Computed values

crystal, space group, theory, result
TaZnAl2, I-4m2, PBEsol, electrical resistivity at 300 K 14 micro-ohm cm
LiPuO3, Pnma, r²SCAN+U, site-projected magnetic moment of Pu 2.77 μ_B
Zr2TiAg, P4/mmm, r2SCAN, Ti quadrupolar coupling constant CQ (absolute value) 2.09 MHz; highest NQR transition frequency for Ti 0.447 MHz; Ag-site Vzz -4.21 ×10²¹ V/m²; ηQ(Ag) 0.00
Rb3Ca2Cl7, I4/mmm, r²SCAN+rVV10, enthalpy of formation -2.6 eV atom⁻¹